Simulation summary

Compound	Symmetry	System	Method	Remark	Result	experiment
FeCo10Ni	Pmm2	at 5 GPa	PBEsol	-	longest distance from Co to its first shell of neighbours 2.462 Å; change in volume -2.002 %	-
Tl2Cu3(AsF6)F6	R-3m	-	r²SCAN+U+rVV10	-	electrons per atom (filled shells, Tl 6s) 1.9; band centre from the Fermi level (filled shells, Tl 6s) -5.14 eV; electrons per atom (filled shells, Tl 6p) 0.4; band centre from the Fermi level (filled shells, Tl 6p) -5.91 eV; electrons per atom (filled shells, Cu 3d) 9.3; band centre from the Fermi level (filled shells, Cu 3d) -3.98 eV	-
rubidium lithium nickel fluoride Rb₂LiNiF₆	I4/mmm	-	r²SCAN+U	-	electron density of states mass 7.9 m_e; effective density of conduction states at 300 K 5.5e+20 per cm³; distance to the conduction bottom of the other spin 1.55 eV; hole mass 2.7 m_e; hole density of states mass 1.9 m_e; effective density of valence states at 300 K 6.6e+19 per cm³	-
amorphous Ta₀.₅₈Pb₀.₄₂O₁.₈₇	-	-	r²SCAN+rVV10	a learned potential made the glass	density 8.11 g/cm³	-
NiCu₃Mg₂ intermetallic	P3̄m1	-	PET-OMat-S (machine-learned potential)	-	volume 14.0 Å³/atom	-
D019 Ir₃W	-	-	vdW-DF-cx	-	density of states within about 0.4 eV of the Fermi level 0.563 states/eV per atom	-
NaCl-type GdAs	-	-	revPBE+D3	-	lattice constant a 5.781 Å	a = 5.86 Å (NaCl structure)
In₀.₃₁₂₅Al₀.₄₃₇₅Ga₀.₂₅As₀.₁₈₇₅P₀.₈₁₂₅/AlAs₀.₈₇₅P₀.₁₂₅ heterojunction, (001) orientation, at the in-plane lattice constant of GaAs	-	-	HSE06 + SOC	-	hole barrier from the first layer into the second 0.007 eV; calculated first layer's gap 2.061 eV; calculated second layer's gap 1.974 eV	-